DFT results

With GGA-PBE, we obtain for L12 Pd3Pt a cell volume V of 61.29 Å³ and a number of formula units Z of 1.

Calculations on tetragonal Ti2MoMn3 (P4/mmm) with GGA-PBEsol yield a cell volume V of 76.50 Å³, a number of formula units Z of 1 and a volume per atom of 12.75 Å³.

With GGA-PBEsol, we obtain for La3Pt3Sb4 (I-43d) a cell volume V (40 atoms) of 977.4 Å³ and a volume per atom of 24.43 Å³.

Calculations on orthorhombic Ni2Co7 (Immm) with GGA-PBEsol yield a cell volume V (Z = 2) of 187.3 Å³.

Calculations on monoclinic Ta7N9 (C2/m) with r2SCAN meta-GGA yield a cell volume V (Z = 2) of 357.4 Å³.

With GGA-PBEsol, we obtain for orthorhombic CaNi5Si3 (Pnma) a cell volume V (Z = 4) of 456.8 Å³ and a volume per atom of 12.69 Å³.

With r2SCAN meta-GGA, we obtain for fluorite-type BaF2 a cell volume V (12 atoms) of 237.7 Å³.

With AM05, we obtain for orthorhombic BaSrCu3O5 (Amm2) a cell volume V (20 atoms) of 280.1 Å³.

With PET-MAD-S 1.6 (machine-learned potential), we obtain for tetragonal Cd (I4/mmm) a cell volume V of 44.69 Å³, a number of atoms in the cell of 2 and a volume per atom of 22.35 Å³.

Calculations on orthorhombic Sr4ZrTi3O12 (Pmmm) with PET-MAD-S 1.6 (machine-learned potential) yield a cell volume V (20 atoms) of 250.1 Å³.

Calculations on Ga3AlN4 (Cm) with GFN1-xTB (tight binding) yield a cell volume V (16 atoms) of 204.8 Å³.

With r2SCAN meta-GGA, we obtain for orthorhombic La5In2Si (Pbam) a cell volume V (16 atoms) of 504.5 Å³ and a volume per atom of 31.53 Å³.

Calculations on cubic Mg6GeO8 (Fm-3m) with r2SCAN meta-GGA yield a cell volume V of 586.6 Å³ and a number of atoms in the cell of 60.

Calculations on orthorhombic In2AlGaAs3Sb (Pmm2) with DFT-LDA yield a cell volume V of 209.3 Å³ and a number of formula units Z of 1.

Calculations on orthorhombic Rb2CoO3 (Cmcm) with r2SCAN meta-GGA yield a cell volume V of 475.9 Å³ and a number of atoms in the cell of 24.

Calculations on tetragonal Zr3Te2 (I4/mmm) with optB86b-vdW yield a cell volume V (10 atoms) of 250.5 Å³ and a volume per atom of 25.05 Å³.

Calculations on tetragonal TbMn4Co5Ge4 (I4/mcm) with GGA-PBE yield a cell volume V of 756.6 Å³ and a number of atoms in the cell of 56.

Calculations on zinc-blende BP (F-43m) with r2SCAN+rVV10 yield a cell volume V (8 atoms) of 93.01 Å³.

With r2SCAN meta-GGA, we obtain for η-AuSn4 (Ccce) a cell volume V (Z = 4) of 510.7 Å³.

With PET-OMat-S (machine-learned potential), we obtain for trigonal Ta2N3 (P-3m1) a cell volume V (5 atoms) of 52.61 Å³.

Calculations on trigonal Pb3Hg3S4Se2 (P3m1) with HSE06 hybrid DFT yield a cell volume V of 381.6 Å³ and a number of atoms in the cell of 12.

Calculations on tetragonal Sm8Pd7BiSb16 (I-4m2) with r2SCAN meta-GGA yield a cell volume V of 1576 Å³ and a number of atoms in the cell of 64.

Calculations on monoclinic VO2 (P21/c) with r2SCAN meta-GGA yield a cell volume V (Z = 4) of 131.8 Å³.

With r2SCAN+rVV10, we obtain for monoclinic LaBi6SbS12 (P21/m) a cell volume V (40 atoms) of 1002 Å³.

With GGA-PBEsol, we obtain for monoclinic MgGaSiN3 (Cc) a cell volume V (Z = 4) of 261.4 Å³.

Calculations on orthorhombic Ca2CdSb2 (Cmc21) with GGA-PBEsol yield a cell volume V (Z = 4) of 570.0 Å³.

With r2SCAN+rVV10, we obtain for monoclinic Rb2SrPb2S4 (C2/m) a cell volume V of 559.8 Å³ and a number of atoms in the cell of 18.

Calculations on Ag9Au (Pmmm) with GGA-PBEsol yield a cell volume V of 167.0 Å³ and a number of formula units Z of 1.

With r2SCAN meta-GGA, we obtain for trigonal KLaCu2Sb2 (P-3m1) a cell volume V (6 atoms) of 163.0 Å³.

With r2SCAN meta-GGA, we obtain for tetragonal NaLiRaSnS4 (I-4) a cell volume V of 415.8 Å³, a number of atoms in the cell of 16 and a volume per atom of 25.98 Å³.

With r2SCAN+rVV10, we obtain for trigonal NiWTe (P3m1) a cell volume V (Z = 1) of 50.65 Å³ and a volume per atom of 16.88 Å³.

With r2SCAN meta-GGA, we obtain for RhCuAl (P-3m1) a cell volume V of 77.33 Å³ and a number of formula units Z of 2.